Calculated properties

NaCl-type CaSe, at a pressure of 4 GPa / PBE+D3(BJ) / volume per atom 23.6 Å^3/atom
BeIn2S4 (I-4) / r²SCAN / calculated minimum vertical gap between the valence and conduction bands 2.34 eV
Br2 Nb1 O1 (C2) / r2SCAN+rVV10 / calculated band gap 1.07 eV
KBa4BiP2 (I4/mcm) / r2SCAN+rVV10 / volume per atom 37.6 Å^3/atom
Y3PS3 (Pm-3m), temperature: 300 / Boltzmann equation in PET-MAD, on a structure that the potential relaxed and DFT didn't / Tr(κL)/3 at 300 K (BTE, ML interatomic potential) 9.55 W/m-K / lattice contribution to the thermal conductivity at 300 K, maximum over all directions (Boltzmann transport, machine-learnt potential) 9.55 W/m-K / lowest directional lattice thermal conductivity at 300 K from the Boltzmann transport equation with a machine-learning interatomic potential 9.55 W/m-K / κL,max/κL,min at 300 K (MLIP, BTE) 1.00 / mean phonon thermal conductivity κph at 300 K for isotopically pure material (Boltzmann transport, machine-learned force field) 9.57 W/m-K / average phonon broadening relative to mode frequency at 300 K from the BTE with a machine-learning force field 1.9 %
Th2B (R-3m) / r2SCAN, for the best-conducting or the mean polarisation / lowest plasmon excitation energy (polarization-averaged or polarized along the best-conducting direction) 14.05 eV
K1 Lu1 O5 Rb1 Ta1 (P4/nmm) / r²SCAN / ρ_calc 6.48 g cm⁻³ / cohesion energy 6.00 eV per atom
CdSn3O4 (Pmm2), at 1.5 GPa / DFT-LDA (remark: doubtful) / N(E) within ~0.2 eV of EF 0.125 states/eV per atom
LiCu2Si (Fm-3m) / GGA-PBEsol (remark: without LO-TO splitting) / highest optical phonon frequency at Γ 447 cm^-1
Cd1 Gd2 Ge2 (P4/mbm) / r²SCAN / ΔEf -0.78 eV per atom
Ca1 Pb3 S4 (Pm-3m) / r²SCAN / ρ_calc 6.34 g cm⁻³ / energy above the convex hull of competing phases 14 meV per atom / cohesion energy 3.89 eV per atom
antifluorite Li2Se / GGA-PBEsol / hole conductivity effective mass (directional harmonic mean) 0.558 m_0 / arithmetic mean of the Voigt and Reuss shear moduli 26.89 GPa / E_VRH 64.29 GPa / elastic tensor component C11 68.31 GPa / elastic tensor component C12 18.63 GPa